First-principles data

AuAgPdZr (Pmn21) by hybrid DFT (HSE06) -> calculated band gap 0.00 eV
Ga2Zn4Ca3 (C2/m) by DFT (r2SCAN) -> volume-normalized absorption cross section of a small nanosphere in water (400–700 nm) 32 μm²/μm³, volume-normalized absorption cross section of a small nanosphere in water (700–1350 nm) 3.9 μm²/μm³